Task: estimate the r2SCAN result for the magnesium antimonide Mg₈Sb in I4/mmm, tetragonal.
Answer: 5s orbital population per Sb atom (occupied states) 1.9, occupied Sb 5s band center relative to the Fermi level -9.90 eV, 5p orbital population per Sb atom (occupied states) 4.7 and occupied Sb 5p band center relative to the Fermi level -3.49 eV

Task: estimate the r2SCAN result for AgAlSeS in I2₁2₁2₁, orthorhombic.
Answer: √⟨u_a²⟩ of Se at 298 K 0.112 angstrom, rms displacement of Se along the b axis at 298 K 0.119 angstrom, square root of the c-axis mean-square displacement (MSD) of Se at 298 K 0.127 angstrom, √⟨u_a²⟩ of S at 298 K 0.112 angstrom, rms displacement of S along the b axis at 298 K 0.112 angstrom and square root of the c-axis mean-square displacement (MSD) of S at 298 K 0.122 angstrom

Task: estimate the HSEsol result for cubic Laves phase TiCr₂ (-3% (001) biaxial strain).
Answer: lowest zone-centre optic mode frequency (negative when imaginary) 244.5 cm^-1

Task: estimate the r²SCAN+rVV10 result for I41/amd TiO2(101) on I4/mmm K2HgO2(110).
Answer: work of interfacial separation 1.04 J/m², minimum interfacial distance 2.13 angstrom and dipole-induced potential shift at the interface 3.04 eV

Task: estimate the r²SCAN+rVV10 result for the zirconium titanium sulfide Zr₃TiS₈ in R3̄m, rhombohedral.
Answer: convex hull distance ΔE_hull 26 meV atom⁻¹, cohesive energy (E_coh) 5.66 eV atom⁻¹ and ρ 3.54 g/cm^3

Q: What does HSE06 give for In vacancy in AgCd2InS4 in I-42m (remark: further charges may be stable)?
A: The (3+/1+) CTL above the VBM is 0.36 eV, the (3+/1+) CTL below the CBM is 1.40 eV, the (1+/1-) CTL above the VBM is 0.89 eV, the (1+/1-) CTL below the CBM is 0.87 eV, the (1-/3-) CTL above the VBM is 1.73 eV and the (1-/3-) CTL below the CBM is 0.03 eV.

Q: What does r2SCAN give for Zr2AgZn16 in R3m?
A: The R(450 nm) is 53 %, the R(550 nm) is 50 %, the R(633 nm) is 54 % and the R(650 nm) is 54 %.

Task: estimate the r2SCAN result for intermetallic Pd₄ZnAl₃ in P4/mmm, tetragonal.
Answer: bulk modulus B_0 167 GPa